Calculated properties

Ba4Ga4SnSe12 in P-421c was studied in r2SCAN+rVV10 and r2SCAN, where its elastic constant (C11) equals 53.1 GPa, its elastic constant (C12) equals 34.0 GPa, its elastic constant (C13) equals 20.4 GPa, its elastic constant (C33) equals 72.7 GPa, its elastic constant (C44) equals 16.8 GPa and its elastic constant (C66) equals 22.8 GPa.
La5CSe4 in I4 was studied in r2SCAN+rVV10, where its elastic constant (C16) equals -23.7 GPa.
Y2MgPd9 in P4/mmm was studied in r²SCAN, where its elastic constant (C11) equals 173 GPa, its elastic constant (C12) equals 118 GPa, its elastic constant (C13) equals 122 GPa, its elastic constant (C33) equals 171 GPa, its elastic constant (C44) equals 71.6 GPa and its elastic constant (C66) equals 66.7 GPa.
Mg3NiPt2In3 in P-62m was studied in r²SCAN, where its elastic constant (C11) equals 163 GPa, its elastic constant (C12) equals 88.6 GPa, its elastic constant (C13) equals 79.6 GPa, its elastic constant (C33) equals 90.0 GPa and its elastic constant (C44) equals 52.6 GPa.